[r2SCAN+rVV10] YAlTe2 (Pm), at 300 K: a-axis κph within one 100 nm crystallite = 3.5 W/m·K, phonon thermal conductivity in the b direction inside one 100 nm grain = 3.4 W/m·K, grain-interior phonon thermal conductivity parallel to c at 100 nm grain size = 2.2 W/m·K
[DFT (r2SCAN)] MnCo2Pt9 (No. 123): minimum Co–Pt interatomic distance = 2.73 angstrom, shortest Pt–Pt distance = 2.73 angstrom, minimum Mn–Pt interatomic distance = 2.74 angstrom
[DFT (r2SCAN)] Ti2PtCu3 (Fddd): real part of the relative permittivity at 633 nm = 4.3, imaginary part of the dielectric function at 633 nm = 22
[DFT (r2SCAN)] VCr2Pd8 (No. 12): formation energy = -0.19 eV/atom
[hybrid DFT (HSE06)] Ca3AsCl3 (No. 221): calculated band gap = 2.76 eV
[r2SCAN+rVV10] Sr3InN (C2/m): magnitude of the N quadrupole coupling constant = 0.587 MHz, maximum nitrogen nuclear quadrupole resonance (NQR) frequency = 0.466 MHz
[r2SCAN+U] Ta2V0.5Cr0.5O6 (P42/mnm), random alloy: mixing energy per atom (ΔE_mix) = -2.4 meV atom⁻¹, regular-solution coefficient of the mixing energy = -0.086 eV per shared site, net magnetic spin moment μ_spin = 0.00 μ_B/atom, volumetric mass density = 8.10 g cm⁻³, relative volume deviation from Vegard's law = -0.1 %
[DFT (r2SCAN)] Hf2V4Ge3C3 (No. 15): density of states at the Fermi level = 0.59 per eV per atom
[DFT (r2SCAN)] Ti2NbMo3 (No. 74): reflectivity (450 nm) = 55 %, reflectivity (550 nm) = 53 %, reflectivity (633 nm) = 55 %, reflectivity (650 nm) = 55 %
[r2SCAN+rVV10] La5Bi4As (No. 139): Vzz(As) = -4.05 ×10²¹ V/m², asymmetry parameter of the electric field gradient at As = 0.00, magnitude of the As quadrupole coupling constant = 30.5 MHz, maximum arsenic nuclear quadrupole resonance (NQR) frequency = 15.2 MHz
[DFT (r2SCAN)] Na2Cu2CrTe4 (No. 12): volume per atom = 24.6 Å3/atom
[r2SCAN+rVV10 shifted to the HSE06 gap] C28H26N4NiO10 (P-1): refractive index n (λ → ∞) = 1.72, high-frequency dielectric constant = 2.96, refractive index at 589 nm = 1.76, birefringence Δn at long wavelengths = 0.238, Δn at 589 nm = 0.269, Abbe's number = 25
[DFT (r2SCAN)] Sr2Mg2Cu (No. 15): average Bader charge of Sr = 1.17 e, average Bader charge of Mg = 0.10 e, average Bader charge of Cu = -2.54 e
[r2SCAN+rVV10] Cu2SiTe3 (Imm2), (010) surface, ending in CuTe over SiTe: outward displacement of the outermost Cu atoms relative to the slab centre = -0.57 angstrom, outward displacement of the outermost Te atoms relative to the slab centre = 0.10 angstrom
[DFT (r2SCAN)] In3AsSb2 (No. 119) (remark: without LO-TO splitting): highest-frequency Γ mode without LO–TO splitting = 197 cm^-1
[r2SCAN+U] CaCuP2O7 (No. 14): largest spin magnetic moment in an atom-centered sphere = 0.75 μB, avg. spin splitting (VBM − 1 eV to VBM) = 0.012 eV, average spin splitting in the lowest 1 eV of unoccupied states = 0.001 eV
[r2SCAN+rVV10] LiGeCl3 (No. 160): minimum Ge–Cl interatomic distance = 2.36 angstrom, minimum Li–Cl interatomic distance = 2.45 angstrom
[hybrid DFT (HSE06)] a-Si0.53Al0.39Ti0.08O1.805 (remark: a learned potential made the glass): calculated bandgap with tail states = 4.582 eV
[DFT (r2SCAN)] LaTlSeTe (No. 160), (11-20)-oriented surface, 4.5 Å slab: surface EA = 2.59 eV
[r2SCAN+rVV10] Im-3m Mo(110) on P63/mmc InSe(0001) (remark: this method failed a lab check: work of separation): interface separation energy = 1.58 J/m^2
[DFT (r2SCAN)] La3Pt2Ag2Ge4 (No. 71): Vzz(Ag) = -2.40 ×10²¹ V/m², asymmetry parameter of the electric field gradient at Ag = 0.75
[DFT (r2SCAN)] Li3AgH4 (No. 31): c-axis hole mass mh,c = 0.44 m0, m*h,b = 1.4 m0, hole eff. mass (a direction) = 3.5 m0
[hybrid DFT (HSE06)] Ag2Zn8Ga (No. 12), (100)-oriented surface, 20.1 Å slab: vacuum work function = 4.13 eV
[DFT (r2SCAN)] Mo2FeGaN (No. 123): average Bader charge of Mo = 0.67 e, average Bader charge of Fe = 0.42 e, average Bader charge of Ga = -0.19 e, average Bader charge of N = -1.58 e
[DFT (r2SCAN)] beta-FeB (Pnma), at 300 K (remark: metallic, and in good metals electrons carry most of the heat; the lattice part leaves out scattering by electrons, so may be too high): a-axis κph within one 100 nm crystallite = 19 W/m·K, phonon thermal conductivity in the b direction inside one 100 nm grain = 27 W/m·K, grain-interior phonon thermal conductivity parallel to c at 100 nm grain size = 21 W/m·K
[r2SCAN+rVV10] C28H12F4N4O2S2 (P-1): hole mass 6° off the a-axis = 2.2 m0, valence-band hole effective mass at an angle of 8° to the reciprocal axis c* = 5.2 m0, mh* (14° from b*) = 41 m0
[r2SCAN+rVV10] Ca2PdSb (No. 11): Sb magnetic moment = 0.03 μB
[DFT (r2SCAN)] SrTaTeO6 (No. 163): L* (CIELAB colour) = 54, color coordinate a* = -9, CIELAB b* (+ yellow, − blue) = -6, CIELAB chroma C* = 11
[DFT (r2SCAN)] Fe2SnP (No. 59): Fe 3d partial density of states at the Fermi level per eV per Fe atom = 0.67, Sn 5s partial density of states at the Fermi level per eV per Sn atom = 0.041, Sn 5p partial density of states at the Fermi level per eV per Sn atom = 0.20, P 3p partial density of states at the Fermi level per eV per P atom = 0.17
[DFT (r2SCAN)] Y2H2TeSe (No. 164): effective mass of electrons = 0.51 m0
[MS1] Au2CuIn (No. 139): electronic density of states near the Fermi level (within about 0.2 eV) = 0.268 states/eV per atom, ⟨vF⟩ = 13.56 10⁵ m/s
[AM05] Sr4SbBiO (I4mm) (remark: doubtful): average high-frequency dielectric constant = 10.13, n_avg (long-wavelength limit, mean over directions) = 3.182